| formula | space group | theory | remark | energy of mixing from YN and TiN in the Fm-3m structure [meV/atom] |
|---|---|---|---|---|
| YTi3N4 | Pm-3m | PW91 | doubtful: it includes the strain energy of another functional's geometry | 228.0 |